[r2SCAN shifted to the HSE06 gap + spin-orbit coupling] AgCs5PoO2 (P4/mmm, No. 123): refractive index at long wavelengths = 1.96, electronic permittivity = 3.85, refractive index at 589 nm = 2.13, birefringence at long wavelengths = 0.083, birefringence at 589 nm = 0.134, onset of direct absorption at 1 per μm = 2.45 eV
[PBEsol + spin-orbit coupling] iridium (Ir) (P63/mmc, No. 194): root mean square Fermi speed = 0.58 ×10⁶ m/s, coupling weighted logarithmic mean phonon energy = 17 meV, coupling weighted root mean square phonon energy = 18 meV, lambda times mean square phonon energy = 150 meV², phonon energy below which half of lambda lies = 18 meV, highest phonon energy = 25 meV
[r2SCAN+U] In2MnF8 (C2/m, No. 12): electrons per atom (filled shells, F 2p) = 5.6, band centre from the valence band top (filled shells, F 2p) = -4.32 eV
[r2SCAN] BaCa(BO3)F (Cm): shear modulus = 24.3 GPa, Young's modulus = 66.0 GPa, Poisson ratio = 0.36, density = 4.13 g/cm³, hydrostatic bulk modulus = 77.7 GPa, universal anisotropy index = 3.0
[r2SCAN] RbCsSeF6 (P3m1, No. 156): lowest optical phonon at the zone centre (negative if imaginary) = 65.54 cm⁻¹
[r2SCAN] Sn7In2 (P-31m, No. 162), +1% biaxial strain parallel to (0001), zero out-of-plane strain: density of states within about 0.2 eV of the Fermi level = 0.429 states/eV per atom, mean in-plane stress, positive in tension = 1.115 GPa
[HSE06] MoGd2O6 (I-42m, No. 121): electronic permittivity = 3.74, refractive index = 1.93, birefringence = 0.017, reflectance below the gap = 0.101, electronic polarisability = 15.1 Å³ per formula unit
[r2SCAN] Pr3Rh7Pd2 (R-3m), (11-26) surface: work function = 3.80 eV
[r2SCAN+rVV10] CmAs (Fm-3m, No. 225): bulk modulus = 77 GPa
[r2SCAN+rVV10] C10H6OS2 (P212121, No. 19): hole mass (along b) = 24 m_e, hole mass (along c) = 43 m_e
[r2SCAN] PdRu2Sc8 (Imm2, No. 44): absorption of a small sphere in water (400 to 700 nm) = 14 μm²/μm³, absorption of a small sphere in water (700 to 1350 nm) = 4.6 μm²/μm³
[r2SCAN] GaNi2Ba (R-3m, No. 166): electrons per atom (filled shells, Ga 4p) = 2.9, band centre from the Fermi level (filled shells, Ga 4p) = -2.75 eV
[r2SCAN] BaPtCuGa (R3m): absorption of a small sphere in water (400 to 700 nm) = 30 μm²/μm³, absorption of a small sphere in water (700 to 1350 nm) = 5.9 μm²/μm³
[r2SCAN + spin-orbit coupling] HgGeTe (P3m1, No. 156), conduction-band electrons (remark: The undoped crystal's own electrons and holes change the coefficient by 10 μV/K or more up to 10²¹ per cm³ at 300 K, up to 10²¹ at 600 K and up to 10²¹ at 900 K, and the second set's often at heavier doping and lower temperature too. Those values hang on the overlap, and on giving electrons and holes the same relaxation time. r2SCAN can close a real gap. HSE06 gives these bands no gap): highest power factor over relaxation time (300 K) = 1.0 ×10¹⁰ W/(m K² s), highest power factor over relaxation time (600 K) = 3.4 ×10¹⁰ W/(m K² s), highest power factor over relaxation time (900 K) = 7.1 ×10¹⁰ W/(m K² s)
[r2SCAN] GeSi5C5Sn (P3m1, No. 156), -0.8% (0001) biaxial strain: density of states within about 0.4 eV of the Fermi level = 0.106 states/eV per atom, energy relative to the unstrained cell = 2.077 meV/atom, mean in-plane stress, positive in tension = -3.234 GPa
[r2SCAN] AuGdAs2 (Pnma, No. 62): field gradient Vzz (Gd) = 6.13 ×10²¹ V/m², field gradient's asymmetry (Gd) = 0.14, quadrupole coupling size (Gd) = 188 MHz, highest NQR line (Gd) = 94.4 MHz
[r2SCAN] AlZnGeN3 (P21, No. 4): density = 5.19 g/cm³, energy above competing phases = 1 meV/atom, cohesive energy = 4.65 eV/atom
[r2SCAN] Pt8Co (I4/mmm, No. 139): computed band gap = 0.00 eV
[r2SCAN] RhMoTa2 (Fm-3m, No. 225): electrons per atom (filled shells, Ta 5d) = 3.8, band centre from the Fermi level (filled shells, Ta 5d) = -3.15 eV, electrons per atom (filled shells, Mo 4d) = 5.5, band centre from the Fermi level (filled shells, Mo 4d) = -2.60 eV, electrons per atom (filled shells, Rh 4d) = 8.1, band centre from the Fermi level (filled shells, Rh 4d) = -3.90 eV
[r2SCAN+rVV10] NiVTe2 (Pmna): plasma frequency = 0.91 eV, rms Fermi velocity = 2.10 ×10⁵ m/s, resistivity times mean free path = 132 ×10⁻¹⁶ Ω m², lowest plasma frequency = 0.74 eV, highest plasma frequency = 1.18 eV, resistivity times mean free path along best axis = 81.5 ×10⁻¹⁶ Ω m²
[r2SCAN+U shifted to the HSE06 gap] Mo2P4O15 (P21/c, No. 14): refractive index at 589 nm (along a) = 1.72, refractive index at 589 nm (perpendicular to the ab plane) = 1.80, refractive index at 589 nm (along b) = 1.83
[r2SCAN+rVV10] Sr2PbTe3 (Immm): energy above hull = 14 meV/atom, cohesive energy = 3.93 eV/atom, density = 5.85 g/cm³, formation energy with spin-orbit coupling = -1.469 eV/atom
[rMS-RPBEl] NiCoLaAs2 (I-4m2, No. 119), [001] axis strained uniaxially by -2% (remark: doubtful: it relaxed to a cell whose proportions differ from the given one's by over 8%): volume = 17.3 Å³ per atom
[r2SCAN] Al3FeSc3Ge2 (P-62m, No. 189): bulk modulus = 103 GPa